Simulation summary

| formula | space group | theory | magnetic moment per formula unit [μB] |
|---|---|---|---|
| WBe22 | Fd-3m | DFT (r2SCAN) | 0.00 |